Calculated properties

formula, space group, functional, result
LaAg₂As₂, I4/mmm, r²SCAN, unit-cell volume 216.4 Å³; number of formula units Z 2; volume per atom 21.64 Å³
Ga₃Al₂As₄Sb, Cm, PBEsol, unit-cell volume (20 atoms) 477.4 Å³
Zn₂HfSnO₆, Cm, SevenNet-l3i5+D3(BJ) (machine-learned potential), unit-cell volume 249.1 Å³; number of atoms in the cell 20
Sc₂CoIr₃Si₄, P4̄m2, r²SCAN, unit-cell volume 152.9 Å³; number of atoms in the cell 10; volume per atom 15.29 Å³
CrNb₂Te₆, P1̄, r2SCAN+rVV10, unit-cell volume 496.4 Å³; number of atoms in the cell 18; volume per atom 27.58 Å³
K₂Au₂SnS₄, P1̄, rev-vdW-DF2, unit-cell volume 484.4 Å³; number of atoms in the cell 18
RbLiF2, C2/c, r²SCAN, unit-cell volume 497.9 Å³; number of atoms in the cell 32
Ca₂NiGe, Cmcm, r²SCAN, unit-cell volume 343.2 Å³; number of atoms in the cell 16
Zn₂SiGeN₄, Pc, LDA, unit-cell volume 168.6 Å³; number of atoms in the cell 16
ScSiGeTaO₈, I4̄m2, PET-MAD-S 1.6 (machine-learned potential), unit-cell volume (Z = 2) 259.2 Å³
HfTiCu, P4/mmm, r²SCAN, unit-cell volume (Z = 2) 101.2 Å³
ScCsSe2, R-3m, PBEsol, "unit-cell volume (hexagonal axes, 12 atoms) 336.7 Å³"
HfSi₆, Cmcm, r²SCAN, unit-cell volume (Z = 4) 521.6 Å³; volume per atom 18.63 Å³
Tl₂CdTiS₄, I4̄2m, PBEsol, unit-cell volume (Z = 2) 380.2 Å³; volume per atom 23.76 Å³
Ca3MgTe8, R-3, r²SCAN, "unit-cell volume (hexagonal axes, 36 atoms) 1240 Å³"
CsGaTeS, Cc, PET-OMat-S+D3(BJ) (machine-learned potential), unit-cell volume (Z = 4) 568.4 Å³; volume per atom 35.52 Å³